{"formula": "potassium tetrafluoroferrate(III) (KFeF4)", "sg": "Cmcm, no. 63", "xc": "r2SCAN+U", "average iron spin moment with its induced spin polarisation included [Bohr magnetons]": 5}